Calculated properties

When B2 CoAl (Pm-3m) is calculated with PBEsol, the spin moment of Co is 0.00 μB.